Q: What does r2SCAN meta-GGA give for LiBa₂BrO₆ (Fm3̄m)?
A: The net magnetic moment is 0.0 μB per atom.

Q: What does rMS-RPBEl give for L10 MnNi?
A: The net magnetic moment is 0.0 μB per atom.

Task: estimate the r2SCAN meta-GGA result for TiFe₆Ge (P4/mmm).
Answer: net magnetic moment 1.7 μB per atom

Q: What does r2SCAN meta-GGA give for ScMgNi₅ (R3)?
A: The net magnetic moment is 0.2 μB per atom.

Task: estimate the r2SCAN meta-GGA result for calcite-type AlBO₃.
Answer: net magnetic moment 0.0 μB per atom

Task: estimate the r2SCAN meta-GGA result for FePtCu (P2₁/m).
Answer: net magnetic moment 1.1 μB per atom

Q: What does r²SCAN+U give for Sr5Ti4MoO15 (Cmmm)?
A: The net magnetic moment is 0.0 μB per atom.

Task: estimate the r²SCAN+rVV10 result for K₃TlU₂Se₆ (C2/m).
Answer: net magnetic moment 0.3 μB per atom

Q: What does r2SCAN meta-GGA give for CuTi₆NbN₈ (Fm3̄m)?
A: The net magnetic moment is 0.0 μB per atom.

Q: What does r2SCAN meta-GGA give for K₃LaF₇ (Cm)?
A: The net magnetic moment is 0.1 μB per atom.

Q: What does r²SCAN+rVV10 give for Rb₂CeAg₂Te₄ (C2/m)?
A: The net magnetic moment is 0.0 μB per atom.

Q: What does r²SCAN+U+rVV10 give for K₃AgCo₂Cl₈ (P3̄m1)?
A: The net magnetic moment is 0.0 μB per atom.

Q: What does DFT-LDA give for Sc₃Ag₄Al₄ (Immm)?
A: The net magnetic moment is 0.0 μB per atom.

Task: estimate the r2SCAN meta-GGA result for ordered ZnTe₀.₇₅Se₀.₂₅ (I4̄2m).
Answer: net magnetic moment 0.0 μB per atom

Task: estimate the r2SCAN meta-GGA result for Zr2V12P7 (P-6).
Answer: net magnetic moment 0.0 μB per atom

Q: What does r2SCAN meta-GGA give for TcAlC₂ (P6₃/mmc)?
A: The net magnetic moment is 0.0 μB per atom.

Q: What does r2SCAN meta-GGA give for TaCoB (Pnma)?
A: The net magnetic moment is 0.1 μB per atom.

Q: What does r²SCAN+U give for Rb3AgPu2O9 (P-3m1)?
A: The net magnetic moment is 0.0 μB per atom.

Q: What does r²SCAN+rVV10 give for ZnAl₂SnO₆ (P2₁)?
A: The net magnetic moment is 0.0 μB per atom.

Task: estimate the r²SCAN+U result for Rb2KFeF6 (Fm-3m).
Answer: net magnetic moment 0.5 μB per atom

Task: estimate the r²SCAN+U result for NaCr(SeO₃)₂ (P3).
Answer: net magnetic moment 0.0 μB per atom

Q: What does r²SCAN+U give for Bi2MnF12 (P1)?
A: The net magnetic moment is 0.2 μB per atom.

Q: What does r2SCAN meta-GGA give for CsIn₃O₅ (Pnma)?
A: The net magnetic moment is 0.0 μB per atom.

Q: What does r2SCAN meta-GGA give for L12-ordered Fe₃Pt?
A: The net magnetic moment is 2.3 μB per atom.
When Fe3Pt (Pm-3m) is measured, the saturation moment per atom is 2.2 μB (Cu3Au (L1_2) type, ordered, extrapolated to 0 K, magnetization).